Computed values

## MgO (Fm-3m), Ga on Mg's site next to Na on Mg's site
HSE06 hybrid DFT results
metastable trap level Et − Ev (−1/0): 6.26 eV
metastable trap depth Ec − Et (−1/0): 0.28 eV
metastable trap level Et − Ev (−2/−1): 5.84 eV
metastable trap depth Ec − Et (−2/−1): 0.70 eV